Gd2AlGe2 (space group C2/c) by r2SCAN => optical absorption per unit volume of a small spherical particle in water between 400 and 700 nm 12 μm²/μm³, optical absorption per unit volume of a small spherical particle in water between 700 and 1350 nm 5.1 μm²/μm³
Rh2PtSb (space group P4/mmm) by r2SCAN => optical absorption per unit volume of a small spherical particle in water between 400 and 700 nm 8.3 μm²/μm³, optical absorption per unit volume of a small spherical particle in water between 700 and 1350 nm 2.0 μm²/μm³
Ga$_{3}$TiZr$_{4}$ (space group Pmm2) by r2SCAN => optical absorption per unit volume of a small spherical particle in water between 400 and 700 nm 16 μm²/μm³, optical absorption per unit volume of a small spherical particle in water between 700 and 1350 nm 5.0 μm²/μm³
InNSr$_{2}$ (space group Cmcm) by r2SCAN+rVV10 => optical absorption per unit volume of a small spherical particle in water between 400 and 700 nm 22 μm²/μm³, optical absorption per unit volume of a small spherical particle in water between 700 and 1350 nm 7.8 μm²/μm³
Al$_{5}$CuMo$_{2}$ (space group P4/mmm) by r2SCAN => optical absorption per unit volume of a small spherical particle in water between 400 and 700 nm 6.9 μm²/μm³, optical absorption per unit volume of a small spherical particle in water between 700 and 1350 nm 2.1 μm²/μm³
AlB2-type ytterbium disilicide by r2SCAN => optical absorption per unit volume of a small spherical particle in water between 400 and 700 nm 19 μm²/μm³, optical absorption per unit volume of a small spherical particle in water between 700 and 1350 nm 3.3 μm²/μm³
SrIn4Ga (space group Cmcm) by r2SCAN => optical absorption per unit volume of a small spherical particle in water between 400 and 700 nm 9.5 μm²/μm³, optical absorption per unit volume of a small spherical particle in water between 700 and 1350 nm 2.6 μm²/μm³
Mg$_{4}$PtZn$_{3}$ (space group P4/mmm) by r2SCAN => optical absorption per unit volume of a small spherical particle in water between 400 and 700 nm 9.7 μm²/μm³, optical absorption per unit volume of a small spherical particle in water between 700 and 1350 nm 1.5 μm²/μm³
Ag$_{2}$Al$_{4}$La$_{3}$ (space group C2/m) by r2SCAN => optical absorption per unit volume of a small spherical particle in water between 400 and 700 nm 17 μm²/μm³, optical absorption per unit volume of a small spherical particle in water between 700 and 1350 nm 4.6 μm²/μm³
Sc3MoRu4 (space group R-3m) by r2SCAN => optical absorption per unit volume of a small spherical particle in water between 400 and 700 nm 9.3 μm²/μm³, optical absorption per unit volume of a small spherical particle in water between 700 and 1350 nm 3.0 μm²/μm³
Si$_{2}$Y$_{6}$Zn (space group Immm) by r2SCAN => optical absorption per unit volume of a small spherical particle in water between 400 and 700 nm 18 μm²/μm³, optical absorption per unit volume of a small spherical particle in water between 700 and 1350 nm 6.1 μm²/μm³
GaTaZn (space group Amm2) by r2SCAN => optical absorption per unit volume of a small spherical particle in water between 400 and 700 nm 12 μm²/μm³, optical absorption per unit volume of a small spherical particle in water between 700 and 1350 nm 4.1 μm²/μm³
Hf4AlGeN2 (space group P-6m2) by r2SCAN => optical absorption per unit volume of a small spherical particle in water between 400 and 700 nm 14 μm²/μm³, optical absorption per unit volume of a small spherical particle in water between 700 and 1350 nm 5.7 μm²/μm³
Co$_{3}$NiSc$_{4}$ (space group P4/mmm) by r2SCAN => optical absorption per unit volume of a small spherical particle in water between 400 and 700 nm 13 μm²/μm³, optical absorption per unit volume of a small spherical particle in water between 700 and 1350 nm 7.1 μm²/μm³
PtSi$_{2}$ (space group Cmce) by r2SCAN => optical absorption per unit volume of a small spherical particle in water between 400 and 700 nm 11 μm²/μm³, optical absorption per unit volume of a small spherical particle in water between 700 and 1350 nm 6.7 μm²/μm³
AgAu$_{5}$Cu$_{6}$ (space group Cmmm) by r2SCAN => optical absorption per unit volume of a small spherical particle in water between 400 and 700 nm 31 μm²/μm³, optical absorption per unit volume of a small spherical particle in water between 700 and 1350 nm 1.3 μm²/μm³